BaSrC<sub>4</sub> (Cmmm) by r²SCAN with the gap of HSE06, with independent particles → film's extinction coefficient k at 193 nm 0.50, film's refractive index n at 193 nm 2.13